Computed values

formula	space group	case	theory	remark	result	measured
MgPd5Al2	Pbam	-	DFT (r2SCAN)	-	magnesium electric field gradient (Vzz) 0.69 ×10²¹ V/m²; magnesium electric field gradient (EFG) asymmetry parameter 0.74; magnitude of the Mg quadrupole coupling constant 3.33 MHz; highest nuclear quadrupole resonance frequency of magnesium 0.919 MHz; aluminum electric field gradient (Vzz) 0.64 ×10²¹ V/m²; aluminum electric field gradient (EFG) asymmetry parameter 0.30	-
BaTeO3	Pnma	-	DFT (r2SCAN)	-	Te–O nearest-neighbor distance 1.87 Å; Ba–O nearest-neighbor distance 2.67 Å	-
AgCrSe2	R-3m	-	DFT (r2SCAN)	-	selenium electric field gradient (Vzz) 2.58 ×10²¹ V/m²; selenium electric field gradient (EFG) asymmetry parameter 0.00	-
Mg2Al2Se5	P-3m1	Al_i, in the growth that favours it most	r2SCAN+rVV10 with HSE06 band edges	further charges may be stable	formation energy for EF in the middle of the band gap 1.09 eV	-
Ag2GeS3	Cmc2_1	-	DFT (PBEsol)	-	formation energy per atom -0.24 eV per atom	formation enthalpy -198 kJ/mol, or -0.342 eV/atom (298 K, EMF)
HfIr4Al3	P4/mmm	-	DFT (PBEsol)	-	electron-phonon resistivity at 300 K 8.8 uOhm cm	-
La4PNTe2	P2/m	-	r2SCAN+rVV10	-	theoretical band gap Eg 0.00 eV	-
C18H18ClNO	P-1	-	hybrid DFT (HSE06)	-	theoretical band gap Eg 3.84 eV	-
rock-salt YAs	Fm-3m	-	DFT (r2SCAN)	-	frequency-pressure slope of the highest phonon mode 4.7 cm-1/GPa; Grüneisen constant of the highest-frequency vibration 2.18; smallest Gruneisen parameter of phonon modes at 50 cm-1 and above 2.18; B 81 GPa	-
Ti2WIn	P4/mmm	+3% uniaxial strain along [110], other dimensions held	PET-OMat-S (machine-learned potential)	-	min. optical phonon freq. at Γ (imag. as negative) 105.7 cm-1	-
BaPt4Si12	Im-3	-	DFT (r2SCAN)	-	Ba 5d partial density of states at the Fermi level per eV per Ba atom 0.35; Pt 5d partial density of states at the Fermi level per eV per Pt atom 0.16; Si 3p partial density of states at the Fermi level per eV per Si atom 0.61	-
Sm2Ti2O5S2	I4/mmm	-	DFT (r2SCAN)	4f levels left out	theoretical band gap Eg 1.17 eV	band gap 2.0 eV (approximate value)
BaMoF5	P2_12_12_1	-	r2SCAN+U shifted to the HSE06 gap	-	refractive index na at 589 nm 1.64; nb(589 nm) 1.66; refractive index along the c axis at 589 nm 1.66	-
La2Pt2O5	P4_2/m	-	r2SCAN shifted to the HSE06 gap	-	optical absorption edge at 1 μm⁻¹ (direct transitions only) 3.47 eV; theoretical blueshift of the absorption onset from the bandgap 0.22 eV; optical absorption edge at 10 μm⁻¹ (direct transitions only) 3.60 eV; direct absorption coefficient at 589 nm 0.00 per μm; η_max of an ideal 0.5 μm thick solar cell (direct transitions only) 1.5 %	-
(100) Y3GeC surface	Pnma	-	DFT (PBEsol)	-	surface energy σ 1.20 J/m2	-
Y3Fe8Al	R3m	-	DFT (r2SCAN)	-	free-carrier plasma frequency 1.69 eV; rms Fermi velocity ⟨v_F²⟩^(1/2) 1.59 ×10⁵ m/s; interconnect figure of merit ρλ 31.3 ×10⁻¹⁶ Ω m²; lowest Drude plasma frequency 0.94 eV; plasma frequency along the direction where it is highest 1.96 eV; resistivity scaling figure of merit ρλ for the best axis 24.3 ×10⁻¹⁶ Ω m²	-
Y2NbIr4Si3	P-4m2	-	DFT (r2SCAN)	-	wavelength of the reflectance dip 510 nm; reflectance at the dip minimum 42 %	-
CaZn(SO4)2	P-3	-	r2SCAN shifted to the HSE06 gap	-	n∞ 1.65; electronic dielectric constant 2.72; index of refraction n for 589 nm light 1.66; birefringence in the long-wavelength limit 0.011; birefringence at 589 nm 0.011; Abbe value 76	-
La6AuGa	I4/mmm	-	DFT (r2SCAN)	-	intensity reflection coefficient at 450 nm 68 %; intensity reflection coefficient at 550 nm 71 %; intensity reflection coefficient at 633 nm 70 %; intensity reflection coefficient at 650 nm 70 %	-
SnTaO3	C2	at 300 K	DFT (r2SCAN)	-	cubic anharmonicity of the forces at classical thermal amplitudes as a percentage of the harmonic term 15; four-phonon scattering as a percentage of all scattering of heat-carrying phonons 13; tunnelling contribution as a percentage of thermal conductivity 7	-
AgLiCdSiS4	I-4	-	PET-OMAD-S+D3(BJ) (machine-learned potential)	-	formation energy per atom -0.80 eV per atom	-
Rb2AgPS4	P-1	-	r2SCAN+rVV10	-	⟨q_Bader⟩(Rb) 0.83 e; ⟨q_Bader⟩(Ag) 0.39 e; ⟨q_Bader⟩(P) 1.53 e; ⟨q_Bader⟩(S) -0.90 e	-
Sn0.52Zn0.28Ge0.2O1.72 glass	-	-	r2SCAN+rVV10	a learned potential made the glass	300 K min. thermal conductivity (Cahill-Pohl) 0.95 W/m·K; Cahill minimum lattice thermal conductivity κ_min at high temperature 1.1 W/m·K; compressional wave velocity 4.91 km/s; shear wave speed 2.65 km/s	-
Ba2ScAlO5	Cm	-	DFT (r2SCAN)	-	energy separation between the two highest valence bands 0.05 eV	-
Ba2SrAl2Sn2	Immm	-	DFT (r2SCAN)	-	resistivity–mean free path product along the worst axis 370 ×10⁻¹⁶ Ω m²	-
InAlS3	P6_3/mmc	+1% biaxial strain in the (10-10) plane	DFT (PBEsol)	-	effective mass of electrons 0.14 m_0	-
Na3Dy2SbTe6	C2/m	-	hybrid DFT (HSE06)	4f levels left out	theoretical band gap Eg 2.29 eV	-
ZnMo2O7	P21	-	DFT (r2SCAN)	-	mass per unit volume 3.39 g/cm3; decomposition energy (negative if stable) 52 meV atom⁻¹; cohesion energy 5.23 eV per atom	-
NbMn2Rh3	P-6m2	-	DFT (r2SCAN)	-	V/N 14.6 Å^3/atom	-
Ni3Pt	Pnma	-	DFT (r2SCAN)	-	bulk modulus K 210 GPa	-
Co3O5F	Pmn21	-	r2SCAN+U	-	elastic stiffness constant C11 437 GPa; elastic stiffness constant C12 153 GPa; elastic stiffness constant C13 76.9 GPa; elastic stiffness constant C22 330 GPa; elastic stiffness constant C23 179 GPa; elastic stiffness constant C33 236 GPa	-
Sc25Pt4Au21Sn21Sb4	R3m	-	r2SCAN+rVV10	-	theoretical band gap Eg 0.29 eV	-